Crystal & Space group & Method & Remark & Result & expt. \\
\hline
LuYO3 & C2 & DFT-r2SCAN & - & convex hull distance ΔE$_{hull}$ 3 meV per atom; cohesive energy 7.26 eV per atom; density ρ 7.19 g/cc & - \\
Ce$_{3}$O$_{4}$Br & Cmcm & r²SCAN+U & - & convex hull distance ΔE$_{hull}$ 0.0 meV per atom; density ρ 5.80 g/cc & - \\
Nd2HfS5 & Pnma & DFT-r2SCAN & 4f levels left out & convex hull distance ΔE$_{hull}$ 0.0 meV per atom; density ρ 6.08 g/cc; formation energy E$_{f}$ calculated with spin–orbit coupling (SOC) -2.188 eV per atom & - \\
K$_{2}$ZnPt$_{2}$O$_{6}$ (potassium zinc platinum oxide) & C2/m & DFT-r2SCAN & - & convex hull distance ΔE$_{hull}$ 0.0 meV per atom; cohesive energy 4.10 eV per atom; density ρ 6.87 g/cc; formation energy E$_{f}$ calculated with spin–orbit coupling (SOC) -1.243 eV per atom & - \\
Ag$_{2}$HgIBr$_{3}$ & Cm & r²SCAN+rVV10 & - & convex hull distance ΔE$_{hull}$ 21 meV per atom; cohesive energy 2.27 eV per atom; density ρ 6.59 g/cc; formation energy E$_{f}$ calculated with spin–orbit coupling (SOC) -0.408 eV per atom & - \\
NaLiAs2S4 & P1 & DFT-r2SCAN & - & convex hull distance ΔE$_{hull}$ 6 meV per atom; cohesive energy 3.23 eV per atom; density ρ 2.92 g/cc & - \\
CsCaCdI$_{5}$ (cesium calcium cadmium iodide) & C2/c & r²SCAN+rVV10 & - & convex hull distance ΔE$_{hull}$ 49 meV per atom; cohesive energy 2.83 eV per atom; density ρ 4.19 g/cc; formation energy E$_{f}$ calculated with spin–orbit coupling (SOC) -1.363 eV per atom & - \\
GaMoO4 & I41md & r²SCAN+U & - & convex hull distance ΔE$_{hull}$ 20 meV per atom; density ρ 5.99 g/cc & - \\
HfVO$_{4}$F & C2/m & DFT-r2SCAN & - & convex hull distance ΔE$_{hull}$ 10 meV per atom; cohesive energy 6.53 eV per atom; density ρ 5.58 g/cc; formation energy E$_{f}$ calculated with spin–orbit coupling (SOC) -3.205 eV per atom & - \\
C$_{10}$H$_{10}$N$_{2}$O$_{2}$S & Cc & r²SCAN+rVV10 & - & convex hull distance ΔE$_{hull}$ 210 meV per atom; cohesive energy 4.93 eV per atom; density ρ 1.48 g/cc & - \\
CsBiMgI$_{6}$ (cesium bismuth magnesium iodide) & P312 & r²SCAN+rVV10 & - & convex hull distance ΔE$_{hull}$ 57 meV per atom; cohesive energy 2.54 eV per atom; density ρ 4.30 g/cc; formation energy E$_{f}$ calculated with spin–orbit coupling (SOC) -0.955 eV per atom & - \\
Fr$_{3}$AlH$_{6}$ (francium aluminum hydride) & Fm$\bar{3}$m & DFT-r2SCAN & - & convex hull distance ΔE$_{hull}$ 11 meV per atom; density ρ 5.65 g/cc; formation energy E$_{f}$ calculated with spin–orbit coupling (SOC) -0.258 eV per atom & - \\
olivine-type Mn$_{2}$SiS$_{4}$ & Pnma & DFT-r2SCAN & - & convex hull distance ΔE$_{hull}$ 0.0 meV per atom; cohesive energy 4.25 eV per atom; density ρ 3.21 g/cc & Mn2SiS4 (phase not stated): density = 3.11 g/cm³ (orthorhombic) \\
At2 H1 Pr1 & R3m & r²SCAN+rVV10 & 4f levels left out & convex hull distance ΔE$_{hull}$ 0.0 meV per atom; density ρ 7.61 g/cc; formation energy E$_{f}$ calculated with spin–orbit coupling (SOC) -1.158 eV per atom & - \\
Sr$_{2}$P$_{4}$O$_{12}$·6H$_{2}$O & P$\bar{1}$ & DFT-r2SCAN & - & convex hull distance ΔE$_{hull}$ 25 meV per atom; cohesive energy 4.57 eV per atom; density ρ 2.64 g/cc & - \\
RbLiHgS$_{2}$ (rubidium lithium mercury sulfide) & I$\bar{4}$m2 & r²SCAN+rVV10 & - & convex hull distance ΔE$_{hull}$ 0.0 meV per atom; cohesive energy 2.90 eV per atom; density ρ 4.99 g/cc; formation energy E$_{f}$ calculated with spin–orbit coupling (SOC) -1.036 eV per atom & - \\
CsMg$_{2}$Hg$_{2}$As$_{3}$ (cesium magnesium mercury arsenide) & P$\bar{4}$m2 & r²SCAN+rVV10 & - & convex hull distance ΔE$_{hull}$ 58 meV per atom; cohesive energy 2.35 eV per atom; density ρ 6.27 g/cc; formation energy E$_{f}$ calculated with spin–orbit coupling (SOC) -0.482 eV per atom & - \\
RaAmO$_{3}$ (radium americium oxide) & R$\bar{3}$c & DFT-r2SCAN & - & convex hull distance ΔE$_{hull}$ 0.0 meV per atom; cohesive energy 5.48 eV per atom; density ρ 9.94 g/cc; formation energy E$_{f}$ calculated with spin–orbit coupling (SOC) -3.104 eV per atom & - \\
C$_{16}$H$_{12}$N$_{2}$O$_{2}$ & P$\bar{1}$ & r²SCAN+rVV10 & - & convex hull distance ΔE$_{hull}$ 214 meV per atom; cohesive energy 5.31 eV per atom; density ρ 1.55 g/cc & - \\
Ta$_{3}$O$_{7}$F & Cmmm & DFT-r2SCAN & - & convex hull distance ΔE$_{hull}$ 0.0 meV per atom; cohesive energy 7.22 eV per atom; density ρ 8.44 g/cc; formation energy E$_{f}$ calculated with spin–orbit coupling (SOC) -3.156 eV per atom & - \\
NaSr$_{4}$B$_{3}$N$_{6}$ & Im$\bar{3}$m & DFT-r2SCAN & - & convex hull distance ΔE$_{hull}$ 0.0 meV per atom; cohesive energy 5.22 eV per atom; density ρ 3.80 g/cc & density = 3.754 g/cm³ (cubic, calculated from X-ray cell) \\
Gd2H2IBr3 & P3m1 & r²SCAN+rVV10 & - & convex hull distance ΔE$_{hull}$ 4 meV per atom; cohesive energy 4.04 eV per atom; density ρ 5.99 g/cc; formation energy E$_{f}$ calculated with spin–orbit coupling (SOC) -1.641 eV per atom & - \\
Yb$_{2}$CoFeO$_{6}$ (ytterbium cobalt iron oxide) & C2/m & r²SCAN+U & - & convex hull distance ΔE$_{hull}$ 83 meV per atom; density ρ 8.71 g/cc; formation energy E$_{f}$ calculated with spin–orbit coupling (SOC) -2.449 eV per atom & - \\
Dy$_{2}$GeTaN$_{5}$ & Cmc2$_{1}$ & DFT-r2SCAN & 4f levels left out & convex hull distance ΔE$_{hull}$ 0.0 meV per atom; density ρ 9.96 g/cc; formation energy E$_{f}$ calculated with spin–orbit coupling (SOC) -1.328 eV per atom & - \\
Pb$_{3}$Al$_{2}$F$_{12}$ (lead aluminum fluoride) & P2$_{1}$/c & DFT-r2SCAN & - & convex hull distance ΔE$_{hull}$ 0.0 meV per atom; cohesive energy 4.74 eV per atom; density ρ 6.59 g/cc; formation energy E$_{f}$ calculated with spin–orbit coupling (SOC) -3.132 eV per atom & - \\
RbPaH2Cl8 & P-1 & r²SCAN+rVV10 & - & convex hull distance ΔE$_{hull}$ 9 meV per atom; cohesive energy 3.63 eV per atom; density ρ 3.22 g/cc; formation energy E$_{f}$ calculated with spin–orbit coupling (SOC) -1.731 eV per atom & - \\
TiP$_{2}$S$_{8}$ & P$\bar{4}$n2 & r²SCAN+rVV10 & - & convex hull distance ΔE$_{hull}$ 0.0 meV per atom; cohesive energy 3.90 eV per atom; density ρ 2.30 g/cc & - \\
HgZrI$_{4}$ (mercury zirconium iodide) & C2/c & r²SCAN+rVV10 & - & convex hull distance ΔE$_{hull}$ 84 meV per atom; cohesive energy 2.89 eV per atom; density ρ 5.15 g/cc; formation energy E$_{f}$ calculated with spin–orbit coupling (SOC) -0.772 eV per atom & - \\
Ra$_{2}$CuO$_{3}$ (radium copper oxide) & Immm & r²SCAN+U & - & convex hull distance ΔE$_{hull}$ 0.0 meV per atom; density ρ 8.45 g/cc; formation energy E$_{f}$ calculated with spin–orbit coupling (SOC) -2.084 eV per atom & - \\
Sr2Pb2DyCu3O8 & P4/mmm & DFT-r2SCAN & 4f levels left out & convex hull distance ΔE$_{hull}$ 13 meV per atom; density ρ 7.80 g/cc; M$_{tot}$ (excl. 4f) 0.00 μB per formula unit; formation energy E$_{f}$ calculated with spin–orbit coupling (SOC) -1.904 eV per atom & - \\
RuSe$_{2}$Br$_{6}$ & C2/m & r²SCAN+rVV10 & - & convex hull distance ΔE$_{hull}$ 47 meV per atom; cohesive energy 2.56 eV per atom; density ρ 4.80 g/cc & - \\
VAsO$_{2}$Cl & P2$_{1}$/m & r²SCAN+U & - & convex hull distance ΔE$_{hull}$ 193 meV per atom; density ρ 4.17 g/cc & - \\